Simulation summary

[r2SCAN meta-GGA] RuMo₂Se₄ in P1̄: energy above hull = 0.0 meV/atom, cohesive energy = 4.63 eV/atom, density = 6.64 g/cm³
[r²SCAN+rVV10] C₁₆H₁₀BrF₃N₂O in P1̄: energy above hull = 346 meV/atom, cohesive energy = 5.17 eV/atom, density = 1.75 g/cm³
[r2SCAN meta-GGA] Na3Y3MnS8 in R-3m: energy above hull = 67 meV/atom, cohesive energy = 4.64 eV/atom, density = 3.10 g/cm³
[r²SCAN+rVV10] SnIr₂Se₅ in P2/m: energy above hull = 0.0 meV/atom, cohesive energy = 4.48 eV/atom, density = 8.36 g/cm³, formation energy with spin-orbit coupling = -0.454 eV/atom
[r²SCAN+rVV10] KPaSe₄ in Cmme: energy above hull = 22 meV/atom, cohesive energy = 4.40 eV/atom, density = 5.79 g/cm³, formation energy with spin-orbit coupling = -1.308 eV/atom
[r2SCAN meta-GGA] Ba₂PbAs₂O₆ in R3̄m: energy above hull = 80 meV/atom, cohesive energy = 4.77 eV/atom, density = 6.34 g/cm³, formation energy with spin-orbit coupling = -2.039 eV/atom
[r²SCAN+rVV10] CsAgHfTe₂Se in P2₁/m: energy above hull = 0.0 meV/atom, cohesive energy = 4.14 eV/atom, density = 6.68 g/cm³, formation energy with spin-orbit coupling = -1.073 eV/atom
[r²SCAN+rVV10] C₇H₅CdN₃S₂ in P2₁/c: energy above hull = 251 meV/atom, cohesive energy = 4.85 eV/atom, density = 2.18 g/cm³
[r²SCAN+U] Ga₂UCl₆ in P2₁/c: energy above hull = 131 meV/atom, density = 3.48 g/cm³
[r²SCAN+U] Rb2PuI4Cl2 in C2/m: energy above hull = 69 meV/atom, density = 4.50 g/cm³
[r²SCAN+rVV10] C12H12F8I2N2 in P21/c: energy above hull = 344 meV/atom, cohesive energy = 4.41 eV/atom, density = 2.38 g/cm³, formation energy with spin-orbit coupling = -0.517 eV/atom
[r²SCAN+U] ZnVP₂O₇ in P1̄: energy above hull = 20 meV/atom, density = 3.91 g/cm³
[r²SCAN+rVV10] PtSO₄ in Cc: energy above hull = 45 meV/atom, cohesive energy = 4.40 eV/atom, density = 5.88 g/cm³, formation energy with spin-orbit coupling = -0.960 eV/atom
[r2SCAN meta-GGA] AcInPuO₆ in P3̄1c: energy above hull = 85 meV/atom, cohesive energy = 5.62 eV/atom, density = 7.83 g/cm³, formation energy with spin-orbit coupling = -2.747 eV/atom
[r²SCAN+rVV10] Sr₈As₅Cl in I4̄: energy above hull = 0.0 meV/atom, cohesive energy = 3.86 eV/atom, density = 4.42 g/cm³
[r2SCAN meta-GGA] ScPuO₃ in Pnma: energy above hull = 10 meV/atom, cohesive energy = 6.79 eV/atom, density = 8.69 g/cm³, formation energy with spin-orbit coupling = -3.619 eV/atom
[r2SCAN meta-GGA] Zr2NiRuBi2 in I-42d: energy above hull = 0.0 meV/atom, cohesive energy = 5.02 eV/atom, density = 9.96 g/cm³, formation energy with spin-orbit coupling = -0.488 eV/atom
[r2SCAN meta-GGA] pseudo-hollandite TlCr₅Se₈: energy above hull = 0.0 meV/atom, cohesive energy = 3.66 eV/atom, density = 5.98 g/cm³, formation energy with spin-orbit coupling = -0.812 eV/atom
[r2SCAN meta-GGA] Ac₂PaNpN₆ in P2₁/c: energy above hull = 24 meV/atom, cohesive energy = 6.20 eV/atom, density = 10.48 g/cm³, formation energy with spin-orbit coupling = -1.593 eV/atom
[r²SCAN+rVV10] C₅H₅F₅O₂Zn in P1̄: energy above hull = 354 meV/atom, cohesive energy = 4.40 eV/atom, density = 2.28 g/cm³
[r2SCAN meta-GGA] Ag₃SbI₂F₆ in C2/m: energy above hull = 0.0 meV/atom, cohesive energy = 3.17 eV/atom, density = 5.35 g/cm³, formation energy with spin-orbit coupling = -1.583 eV/atom
[r2SCAN meta-GGA] Li₇AsN₄ in P4₂/nmc: energy above hull = 0.0 meV/atom, cohesive energy = 3.36 eV/atom, density = 2.75 g/cm³
[r2SCAN meta-GGA] Sc₃GaO₆ in Cmc2₁: energy above hull = 61 meV/atom, cohesive energy = 6.55 eV/atom, density = 4.52 g/cm³
[r²SCAN+rVV10] YInI₄ in C2/m: energy above hull = 45 meV/atom, cohesive energy = 3.35 eV/atom, density = 4.64 g/cm³, formation energy with spin-orbit coupling = -1.193 eV/atom
[r2SCAN meta-GGA] AcAgMo₂O₈ in P3̄m1: energy above hull = 80 meV/atom, cohesive energy = 5.62 eV/atom, density = 4.88 g/cm³, formation energy with spin-orbit coupling = -2.253 eV/atom
[r2SCAN meta-GGA] ZnTiSb(PO₄)₃ in R3c: energy above hull = 93 meV/atom, cohesive energy = 5.22 eV/atom, density = 3.93 g/cm³, formation energy with spin-orbit coupling = -2.276 eV/atom
[r²SCAN+rVV10] KZnSbSe3 in P21/m: energy above hull = 34 meV/atom, cohesive energy = 3.04 eV/atom, density = 4.41 g/cm³, formation energy with spin-orbit coupling = -0.780 eV/atom
[r2SCAN meta-GGA] ScInO₃ in Pnma: energy above hull = 141 meV/atom, cohesive energy = 5.70 eV/atom, density = 5.78 g/cm³
[r²SCAN+rVV10] C13H10N2O in P21: energy above hull = 167 meV/atom, cohesive energy = 5.33 eV/atom, density = 1.51 g/cm³
[r²SCAN+rVV10] RbKTlCl3 in P21/m: energy above hull = 43 meV/atom, cohesive energy = 3.23 eV/atom, density = 3.75 g/cm³, formation energy with spin-orbit coupling = -1.858 eV/atom
[r2SCAN meta-GGA] Rb₄CaPu₃O₁₂ in Im3̄m: energy above hull = 0.0 meV/atom, cohesive energy = 5.09 eV/atom, density = 6.83 g/cm³, formation energy with spin-orbit coupling = -2.713 eV/atom
[r²SCAN+rVV10] Bi₂OSe₂ in P4/nmm: energy above hull = 32 meV/atom, cohesive energy = 3.41 eV/atom, density = 8.24 g/cm³, formation energy with spin-orbit coupling = -0.612 eV/atom